Simulation summary

| Compound | Symmetry | Theory | Result |
|---|---|---|---|
| Mg2Pt3In | P-3m1 | DFT-r2SCAN | electric field gradient (EFG) V_zz at magnesium nuclei 0.15 ×10²¹ V/m²; η of the EFG at Mg 0.00; Mg quadrupolar coupling magnitude 0.716 MHz; frequency of the uppermost Mg NQR line 0.215 MHz; electric field gradient (EFG) V_zz at indium nuclei -1.81 ×10²¹ V/m²; η of the EFG at In 0.00 |
| BaAu2BiP | P21/m | r2SCAN+rVV10 | electric field gradient (EFG) V_zz at barium nuclei -5.60 ×10²¹ V/m²; η of the EFG at Ba 0.38; Ba quadrupolar coupling magnitude 32.0 MHz; frequency of the uppermost Ba NQR line 16.4 MHz; electric field gradient (EFG) V_zz at bismuth nuclei -65.2 ×10²¹ V/m²; η of the EFG at Bi 0.21 |
| Mn2NiPt8 | C2/m | DFT-r2SCAN | electric field gradient (EFG) V_zz at manganese nuclei -1.75 ×10²¹ V/m²; Mn quadrupolar coupling magnitude 14.0 MHz; frequency of the uppermost Mn NQR line 4.18 MHz; electric field gradient (EFG) V_zz at nickel nuclei -3.66 ×10²¹ V/m²; η of the EFG at Ni 0.56 |
| Sc2Rh3Zn2 | C2/m | DFT-r2SCAN | electric field gradient (EFG) V_zz at scandium nuclei 1.84 ×10²¹ V/m²; η of the EFG at Sc 0.73; Sc quadrupolar coupling magnitude 9.79 MHz; frequency of the uppermost Sc NQR line 1.98 MHz; electric field gradient (EFG) V_zz at zinc nuclei -4.50 ×10²¹ V/m²; η of the EFG at Zn 0.81 |
| Ca5Ga2 | Ibam | DFT-r2SCAN | electric field gradient (EFG) V_zz at gallium nuclei -0.49 ×10²¹ V/m²; η of the EFG at Ga 0.51; Ga quadrupolar coupling magnitude 2.02 MHz; frequency of the uppermost Ga NQR line 1.05 MHz |
| FeCo2Ni3 | P21/m | DFT-r2SCAN | electric field gradient (EFG) V_zz at iron nuclei -1.44 ×10²¹ V/m²; η of the EFG at Fe 0.96 |
| BaAg4Zn4 | I4/m | DFT-r2SCAN | electric field gradient (EFG) V_zz at zinc nuclei 7.17 ×10²¹ V/m²; η of the EFG at Zn 0.18; Zn quadrupolar coupling magnitude 21.1 MHz; frequency of the uppermost Zn NQR line 6.30 MHz |
| BaBiMgF7 | P21/c | DFT-r2SCAN | electric field gradient (EFG) V_zz at barium nuclei -7.68 ×10²¹ V/m²; η of the EFG at Ba 0.66; Ba quadrupolar coupling magnitude 43.8 MHz; frequency of the uppermost Ba NQR line 23.4 MHz; electric field gradient (EFG) V_zz at bismuth nuclei 10.8 ×10²¹ V/m²; η of the EFG at Bi 0.54 |